Simulation summary

Ag7PbF12 in Cm by HSE => computed spin-resolved band gap (one channel) 3.73 eV
SrAcCoO4 in Ama2 by HSE => computed spin-resolved band gap (one channel) 3.70 eV